Simulation summary

r2SCAN predicts that hexagonal GdMg2 (P63/mmc, no. 194) has a unit cell volume of 319.1 Å³ and a number of atoms in the cell of 12. PBEsol gives tetragonal Al5P2As3 (I-4m2, no. 119) a volume of the unit cell of 437.1 Å³ and a number of formula units Z of 2.